Computed values

Within DFT-PBE, bismuth manganite [R3m, no. 160] is found to have a conventional cell volume (hexagonal axes, 15 atoms) of 194.6 Å³.

tetragonal lanthanum vanadate was studied in PET-OMAD-S (machine-learned potential), where its unit-cell volume equals 371.1 Å³ and its number of atoms in the cell equals 24.

Within DFT-PBE, ScZrCo₂In [Cmmm, no. 65] is found to have a unit cell volume (Z = 4) of 342.6 Å³ and a volume per atom of 17.13 Å³.

Within PET-OMAD-S (machine-learned potential), NaBC [P6₃/mmc, no. 194] is found to have a unit cell volume (6 atoms) of 56.80 Å³ and a volume per atom of 9.467 Å³.

Within DFT (r2SCAN), Zr3TlB5 [R-3m] is found to have a unit cell volume (hexagonal axes, 54 atoms) of 678.8 Å³.

Within PET-MAD-S 1.6 (machine-learned potential), Al₃InP₂Sb₂ [Cm, no. 8] is found to have a unit cell volume of 415.5 Å³ and a number of formula units Z of 2.

Mg2Au3Sb [P-3m1] was studied in r2SCAN+SOC, where its unit cell volume (6 atoms) equals 116.0 Å³ and its volume per atom equals 19.33 Å³.

Within DFT (r2SCAN), ScTi₂N₃ [P-3m1, no. 164] is found to have a cell volume of 60.12 Å³, a number of atoms in the cell of 6 and a volume per atom of 10.02 Å³.

rock salt cadmium telluride was studied in DFT-PBE, where its unit cell volume equals 229.9 Å³ and its number of atoms in the cell equals 8.

potassium azide [P4/mmm, no. 123] was studied in hybrid DFT (HSE06), where its cell volume V equals 71.44 Å³, its number of atoms in the cell equals 4 and its volume per atom equals 17.86 Å³.

Within DFT-PBEsol, LaScPt₂Zn [F222, no. 22] is found to have a volume of the unit cell of 405.2 Å³, a number of atoms in the cell of 20 and a volume per atom of 20.26 Å³.

Within PET-OMAD-S (machine-learned potential), CdZn₄Se₅ [R3m, no. 160] is found to have a unit cell volume (hexagonal axes) of 703.9 Å³ and a number of atoms in the cell of 30.

CuAgZnSiSTe₃ [P1, no. 1] was studied in hybrid DFT (HSE06), where its cell volume V equals 208.2 Å³ and its number of formula units Z equals 1.

Within PET-OMat-S (machine-learned potential), In₄P₃Sb [I-42m, no. 121] is found to have a cell volume of 459.7 Å³ and a number of formula units Z of 2.

Ba₂InNb₃O₁₀ [Amm2, no. 38] was studied in DFT (r2SCAN), where its cell volume V (32 atoms) equals 497.3 Å³ and its volume per atom equals 15.54 Å³.

Within DFT (r2SCAN), osmium diboride [R-3m, no. 166] is found to have a unit-cell volume (hexagonal axes) of 81.09 Å³, a number of formula units Z of 3 and a volume per atom of 9.010 Å³.

ThCr2Si2-type BaRu₂As₂ [I4/mmm, no. 139] was studied in SevenNet-0 (machine-learned potential), where its unit-cell volume (Z = 2) equals 218.3 Å³.

CdBe₂S₂Se [Imm2, no. 44] was studied in DFT-PBEsol, where its unit cell volume equals 214.5 Å³, its number of atoms in the cell equals 12 and its volume per atom equals 17.88 Å³.

Mg₄ZnS₅ [I-4m2, no. 119] was studied in DFT (r2SCAN), where its volume of the conventional unit cell equals 439.0 Å³ and its number of formula units Z equals 2.

Sn₄PbHgSe₆ [C2/m, no. 12] was studied in DFT-PBEsol, where its volume of the conventional unit cell (Z = 2) equals 626.0 Å³ and its volume per atom equals 26.08 Å³.

Sn₂GeSi₅ [Ima2, no. 46] was studied in DFT-PBEsol, where its volume of the unit cell equals 757.4 Å³, its number of formula units Z equals 4 and its volume per atom equals 23.67 Å³.

TeAsF [P3m1] was studied in HSE06+D3, where its cell volume (Z = 1) equals 64.02 Å³ and its volume per atom equals 21.34 Å³.

Mo3ReS8 [Pmm2] was studied in PBE+D3(BJ), where its unit-cell volume equals 205.8 Å³, its number of formula units Z equals 1 and its volume per atom equals 17.15 Å³.

Within DFT (r2SCAN), gamma-yttrium disilicate is found to have a unit cell volume (22 atoms) of 283.8 Å³.